Calculated properties

compound; space group; functional; result
Y3Rh2Ga3; Cmcm; r2SCAN; "ε2^inter(0.5 eV) 65; ε2^inter(0.75 eV) 44; ε2^inter(1 eV) 32; ε2^inter(1.25 eV) 26; ε2^inter(1.5 eV) 22; ε2^inter(2 eV) 16"
LaYCo4P4; P4/mmm; r2SCAN; "ε2^inter(3 eV) 9.9; ε2^inter(5 eV) 9.6"
ThCr2Si2-type SmIr2Si2; -; r2SCAN; "ε2^inter(3 eV) 10; ε2^inter(5 eV) 9.4"
Cu2AuSi; Pmmm; r2SCAN; "ε2^inter(0.5 eV) 59; ε2^inter(0.75 eV) 61; ε2^inter(1 eV) 47; ε2^inter(1.25 eV) 32; ε2^inter(1.5 eV) 23; ε2^inter(2 eV) 15"
TiPd4Zn3; I4/mmm; r2SCAN; "ε2^inter(0.5 eV) 38; ε2^inter(0.75 eV) 35; ε2^inter(1 eV) 36; ε2^inter(1.25 eV) 36; ε2^inter(1.5 eV) 34; ε2^inter(2 eV) 35"
Pd2Pt7GaSb2; Cmmm; r2SCAN; "ε2^inter(3 eV) 17; ε2^inter(5 eV) 7.5"
La5Sn2N2; P4/mmm; r2SCAN+rVV10; "ε2^inter(0.5 eV) 14; ε2^inter(0.75 eV) 11; ε2^inter(1 eV) 9.3; ε2^inter(1.25 eV) 8.0; ε2^inter(1.5 eV) 11; ε2^inter(2 eV) 14"
YbPd2Ge2; I4/mmm; r2SCAN; "ε2^inter(0.5 eV) 81; ε2^inter(0.75 eV) 50; ε2^inter(1 eV) 39; ε2^inter(1.25 eV) 19; ε2^inter(1.5 eV) 15; ε2^inter(2 eV) 9.8"
Ba4LaZr3O12; Im-3m; r2SCAN; "ε2^inter(3 eV) 0.04; ε2^inter(5 eV) 1.2"
NaLi2In6; Immm; r2SCAN; "ε2^inter(3 eV) 15; ε2^inter(5 eV) 2.8"
HfNiRuAl; F-43m; r2SCAN; "ε2^inter(3 eV) 17; ε2^inter(5 eV) 17"
Y2Al2Sn; P4/mbm; r2SCAN; "ε2^inter(3 eV) 15; ε2^inter(5 eV) 7.4"
TiNb2Zn6; P6/mmm; r2SCAN; "ε2^inter(0.5 eV) 44; ε2^inter(0.75 eV) 35; ε2^inter(1 eV) 28; ε2^inter(1.25 eV) 27; ε2^inter(1.5 eV) 27; ε2^inter(2 eV) 21"
ScAlSn; Cmcm; r2SCAN; "ε2^inter(3 eV) 14; ε2^inter(5 eV) 12"
W4Cr; I4/m; r2SCAN; "ε2^inter(3 eV) 22; ε2^inter(5 eV) 21"
UTc2Cu; P4/mmm; r2SCAN; "ε2^inter(3 eV) 23; ε2^inter(5 eV) 15"